Simulation summary

[HSE03] wurtzite zinc sulphide, starting prototype: wurtzite: theoretical bandgap energy = 3.31 eV; vs experimental value: band gap 3.91 eV (2H, 2 K, gap at Gamma)